Computed values

Ho₃Pt (Pnma) by DFT (r2SCAN) => net spin magnetisation M_spin of the non-4f electrons with SOC 0.48 μB per formula unit